r2SCAN gives Ru2PtNi2Al5 (P4/mmm) a volume of the conventional unit cell of 129.3 Å³ and a number of atoms in the cell of 10.

PBEsol gives Cs2YbCl4 (I4/mmm) a conventional cell volume (Z = 2) of 471.7 Å³.

r²SCANh predicts that Cu8In7SbSe8S8 (C2) has a unit cell volume of 1476 Å³ and a number of formula units Z of 2.

SevenNet-0 (machine-learned potential) predicts that Hf4GaS8 (F-43m) has a unit-cell volume of 1122 Å³, a number of atoms in the cell of 52 and a volume per atom of 21.57 Å³.

PBE gives TiPt2IrSi4 (Pm) a cell volume of 122.3 Å³, a number of atoms in the cell of 8 and a volume per atom of 15.29 Å³.

r2SCAN gives PdCuAu2 (P4/mmm) a conventional cell volume of 61.36 Å³, a number of atoms in the cell of 4 and a volume per atom of 15.34 Å³.

SCAN predicts that Sr2Ca3Bi2O2 (P-4m2) has a conventional cell volume (9 atoms) of 234.8 Å³ and a volume per atom of 26.09 Å³.

r2SCAN gives Zr6Hg2C5 (R-3m) a volume of the conventional unit cell (hexagonal axes) of 597.9 Å³ and a number of formula units Z of 3.

optB88-vdW predicts that WPd2 (Immm) has a unit cell volume (Z = 2) of 90.61 Å³ and a volume per atom of 15.10 Å³.

PET-OMAD-S (machine-learned potential) gives Sc3IrRh2Sn3 (P-62m) a unit-cell volume of 165.8 Å³, a number of atoms in the cell of 9 and a volume per atom of 18.42 Å³.

PET-MAD-S 1.6 (machine-learned potential) predicts that VNbN2 (Pmm2) has a conventional cell volume of 39.11 Å³ and a number of formula units Z of 1.

r2SCAN predicts that La2Ni8Zn9 (R-3m) has a cell volume (hexagonal axes) of 819.1 Å³ and a number of formula units Z of 3.

PBEsol gives IrRh3P8 (P1) a unit cell volume (Z = 1) of 179.5 Å³.

r2SCAN predicts that Rb2UWSb2O12 (Pmc21) has a unit-cell volume of 587.5 Å³ and a number of atoms in the cell of 36.

r2SCAN predicts that Sc2Ni2Ge (Immm) has a volume of the unit cell (Z = 2) of 156.4 Å³.

PBEsol gives Sc2YN3 (P-3m1) a cell volume V (Z = 2) of 146.1 Å³.

r2SCAN predicts that Sr2Ag2PSb (Amm2) has a volume of the conventional unit cell (12 atoms) of 312.8 Å³ and a volume per atom of 26.07 Å³.

r²SCAN+D3(BJ) predicts that C18H10Cl2As2O4 (P21/c) has a cell volume V of 812.0 Å³ and a number of formula units Z of 2.

r2SCAN predicts that MgPd2Ag (P4/mmm) has a unit-cell volume of 63.18 Å³, a number of formula units Z of 1 and a volume per atom of 15.80 Å³.

r2SCAN predicts that Fe3Ir4Al (P-3m1) has a unit-cell volume (24 atoms) of 322.3 Å³ and a volume per atom of 13.43 Å³.

HISS predicts that Fe3AlGe2 (Cmmm) (remark: doubtful) has a volume of the unit cell of 186.4 Å³, a number of formula units Z of 2 and a volume per atom of 15.54 Å³.

r²SCAN+rVV10 gives NiAs-type magnesium telluride a volume of the conventional unit cell of 104.0 Å³, a number of formula units Z of 2 and a volume per atom of 26.01 Å³.

LDA predicts that Al3InSb4 (P-43m) has a unit cell volume of 236.5 Å³, a number of formula units Z of 1 and a volume per atom of 29.56 Å³.

LDA gives HfTiOs2As2 (Amm2) a cell volume V of 549.9 Å³, a number of formula units Z of 6 and a volume per atom of 15.27 Å³.